DFT results

With GGA-PBEsol, we obtain for Ge2ZrSiO6 [P4/mmm] a unit cell volume of 116.4 Å³ and a number of formula units Z of 1.
Calculations on ZrNi2Si2 [Fmmm] with LDA yield a cell volume V of 260.3 Å³ and a number of formula units Z of 4.
Calculations on Bi12SbO20 [I23] with r²SCAN yield a unit cell volume (66 atoms) of 1099 Å³.
With r²SCAN, we obtain for NbSi4C5 [P3m1] a conventional cell volume of 111.4 Å³ and a number of atoms in the cell of 10.
With r²SCAN, we obtain for Sr4Fe4O11 [Cmmm] a conventional cell volume (38 atoms) of 453.0 Å³.
Calculations on CdHgS2 [R3m] with r2SCAN+D3(BJ)-ATM yield a unit cell volume (hexagonal axes) of 609.8 Å³, a number of atoms in the cell of 24 and a volume per atom of 25.41 Å³.
With MACE-MPA-0 (machine-learned potential), we obtain for InLi7O4 [C2/m] a cell volume (24 atoms) of 313.1 Å³ and a volume per atom of 13.05 Å³.
Calculations on Ti5VRhNi [Pmm2] with r²SCAN yield a cell volume V (8 atoms) of 118.6 Å³ and a volume per atom of 14.83 Å³.
With r2SCAN+rVV10, we obtain for IrCd2 [Fm-3m] a volume of the conventional unit cell of 248.6 Å³, a number of formula units Z of 4 and a volume per atom of 20.71 Å³.
Calculations on HgCd3SeTe3 [R3m] with r²SCAN yield a cell volume (hexagonal axes) of 810.4 Å³ and a number of formula units Z of 3.
Calculations on Er2HfS5 [C2/m] with r2SCAN+rVV10 yield a unit-cell volume of 391.7 Å³ and a number of atoms in the cell of 16.
With GGA-PBEsol, we obtain for Al8As3PSb4 [R-3m] a unit-cell volume (hexagonal axes, 48 atoms) of 970.7 Å³.
Calculations on Cs2NbBr6 [C2/m] with GGA-PBEsol yield a unit cell volume (18 atoms) of 601.9 Å³ and a volume per atom of 33.44 Å³.
With PW91, we obtain for rock-salt ScN [Fm-3m] a cell volume of 91.24 Å³ and a number of formula units Z of 4.
With r²SCAN, we obtain for LaZn3Al [I4mm] a unit cell volume of 197.1 Å³ and a number of atoms in the cell of 10.
With PET-OMAD-S+D3(BJ) (machine-learned potential), we obtain for Bi4SeS5 [Pm] a unit cell volume of 244.9 Å³, a number of atoms in the cell of 10 and a volume per atom of 24.49 Å³.